Calculated properties

crystal & symmetry & method & result \\
\hline
V2AtCl5 & Pm & DFT-HSE06 & maximum absolute local magnetic moment on V (atomic-sphere integration) 1.73 Bohr magnetons \\
LaCe2AcN4 & P2/m & DFT-HSE06 & maximum absolute local magnetic moment on Ce (atomic-sphere integration) 0.87 Bohr magnetons \\
potassium uranium oxide K$_{4}$U$_{3}$O$_{10}$ & Cmmm & DFT-HSE06 & maximum absolute local magnetic moment on U (atomic-sphere integration) 0.90 Bohr magnetons \\
Cu(OH)F & P2$_{1}$/c & DFT-HSE06 & maximum absolute local magnetic moment on Cu (atomic-sphere integration) 0.79 Bohr magnetons \\